DFT-r2SCAN run on MnIr3Al2 (P-3m1) finished: volume of the unit cell (6 atoms) = 81.72 Å³, volume per atom = 13.62 Å³
DFT-r2SCAN run on SrTh3Al8 (P6/mmm) finished: unit cell volume (Z = 1) = 291.0 Å³
DFT-HSE06 run on LaZn2 (P6/mmm) finished: volume of the unit cell = 69.60 Å³, number of atoms in the cell = 3
revPBE+D3 run on cubic Sc2O3 finished: cell volume (80 atoms) = 948.8 Å³
DFT-r2SCAN run on dolerophanite (Cu2O(SO4)) finished: unit cell volume (Z = 4) = 382.4 Å³, volume per atom = 11.95 Å³
rVV10 run on La2SnBr2 (R-3m) finished: unit cell volume (hexagonal axes, Z = 3) = 539.2 Å³
r2SCAN+U run on NaSrFeF6 (P3) finished: cell volume V (9 atoms) = 118.8 Å³
DFT-r2SCAN run on ZrFe4Ge6 (I-42m) finished: conventional cell volume (22 atoms) = 325.4 Å³, volume per atom = 14.79 Å³
DFT-r2SCAN run on Tl2CrFCl3 (Immm) finished: conventional cell volume = 344.9 Å³, number of formula units Z = 2
AM05 run on NaPF6 (Fm-3m) finished: unit cell volume (32 atoms) = 484.3 Å³
PET-OMAD-S+D3(BJ) (machine-learned potential) run on Mg2CaCl6 (C2/m) finished: unit-cell volume = 406.2 Å³, number of formula units Z = 2
r2SCAN+rVV10 run on CsYMo2O8 (P2/c) finished: unit cell volume (Z = 2) = 377.0 Å³
MACE-MPA-0 (machine-learned potential) run on ScGa2AlO6 (R3) finished: unit-cell volume (hexagonal axes) = 304.4 Å³, number of atoms in the cell = 30
DFT-r2SCAN run on Zr3B3N (P-3m1) finished: unit-cell volume = 165.3 Å³, number of formula units Z = 2, volume per atom = 11.81 Å³
PET-OMat-S (machine-learned potential) run on rock-salt PbTe finished: cell volume (Z = 4) = 284.0 Å³
DFT-r2SCAN run on CaCu2Al2 (I4/mmm) finished: volume of the unit cell = 182.5 Å³, number of atoms in the cell = 10
DFT-HSE06 run on Al5PAs3Sb (Imm2) finished: conventional cell volume = 471.9 Å³, number of formula units Z = 2, volume per atom = 23.59 Å³
r2SCAN+rVV10 run on HfAu2 (I4/mmm) finished: volume of the conventional unit cell (Z = 2) = 108.6 Å³
DFT-r2SCAN run on TaAlN2 (P-3m1) finished: volume of the unit cell = 38.49 Å³, number of formula units Z = 1
PET-MAD-S 1.6 (machine-learned potential) run on Ta5W3 (R32) finished: volume of the unit cell (hexagonal axes, Z = 3) = 420.1 Å³
MACE-MPA-0 (machine-learned potential) run on Ni2AuSn (F-43m) finished: volume of the conventional unit cell (Z = 4) = 244.1 Å³
HISS run on TaWMo2Ru2Pt2 (Cmmm) finished: unit-cell volume = 236.7 Å³, number of formula units Z = 2
DFT-r2SCAN run on MgCdI4 (I-4) finished: volume of the conventional unit cell = 519.1 Å³, number of formula units Z = 2, volume per atom = 43.26 Å³
RPBE run on V5Ge3 (I4/mcm) finished: unit-cell volume = 454.1 Å³, number of formula units Z = 4, volume per atom = 14.19 Å³